YPt₂Cu₂ in I4/mmm, No. 139 by r2SCAN -> dip position in the reflection spectrum 410 nm, minimum reflectance of the dip 48 %
SrZn₅ in Pnma, No. 62 by r2SCAN -> dip position in the reflection spectrum 700 nm, minimum reflectance of the dip 57 %
Zr₃Tc in Immm, No. 71 by r2SCAN -> dip position in the reflection spectrum 580 nm, minimum reflectance of the dip 53 %
IrNb₃Te₆ in P6₃22, No. 182 by r2SCAN -> dip position in the reflection spectrum 610 nm, minimum reflectance of the dip 39 %
ErCu2In in Fm-3m by r2SCAN -> dip position in the reflection spectrum 440 nm, minimum reflectance of the dip 40 %
DyOs₂ in P6₃/mmc, No. 194 by r2SCAN -> dip position in the reflection spectrum 480 nm, minimum reflectance of the dip 56 %
La₃Y₂ScTe₆ in C2/m, No. 12 by r²SCAN+rVV10 -> dip position in the reflection spectrum 490 nm, minimum reflectance of the dip 11 %
HfVCAs in P6₃mc, No. 186 by r2SCAN -> dip position in the reflection spectrum 540 nm, minimum reflectance of the dip 44 %
Sc₃RuGe₃ in C2/m, No. 12 by r2SCAN -> dip position in the reflection spectrum 700 nm, minimum reflectance of the dip 41 %
Mg₂CuAg₅ in Pbam, No. 55 by r2SCAN -> dip position in the reflection spectrum 480 nm, minimum reflectance of the dip 48 %
BaScZn₄ in P6/mmm, No. 191 by r2SCAN -> dip position in the reflection spectrum 470 nm, minimum reflectance of the dip 42 %
Ta₅Rh₄Ir in P4/mmm, No. 123 by r2SCAN -> dip position in the reflection spectrum 720 nm, minimum reflectance of the dip 46 %
MoCrIr₂ in P4/mmm, No. 123 by r2SCAN -> dip position in the reflection spectrum 460 nm, minimum reflectance of the dip 59 %
MgAg₉In₂ in P4/mmm, No. 123 by r2SCAN -> dip position in the reflection spectrum 460 nm, minimum reflectance of the dip 58 %
Mg₅ZnIn₄ in P4/mmm, No. 123 by r2SCAN -> dip position in the reflection spectrum 460 nm, minimum reflectance of the dip 81 %
ZrPd₆Au₂ in P4₂/mnm, No. 136 by r2SCAN -> dip position in the reflection spectrum 480 nm, minimum reflectance of the dip 51 %